anhydrite (CaSO4), (010) surface, outermost layer 2 O, subsurface CaS
functional: r2SCAN
calculated electronic band gap of the surface: 6.26 eV

lithiowodginite (LiTa3O8), (22-1) surface, outermost layer O, subsurface O, 2 O, O, O and LiTa3
functional: r2SCAN
calculated electronic band gap of the surface: 3.49 eV

monoclinic LaAg2InF8(10-1) surface [P2/m], outermost layer 2 F, subsurface 2 F and LaAg2In
functional: r2SCAN
calculated electronic band gap of the surface: 1.63 eV

monoclinic C8H10Cl2MnN4O2(110) surface [C2/c], outermost layer Cl, subsurface a half layer of H and H
functional: r2SCAN+rVV10
calculated electronic band gap of the surface: 0.98 eV

triclinic VO(S2O7)(SO4) [P-1], (01-1) surface, outermost layer O, subsurface 2 O, S, O, VO, O, O, O and S
functional: r2SCAN+rVV10
calculated electronic band gap of the surface: 0.23 eV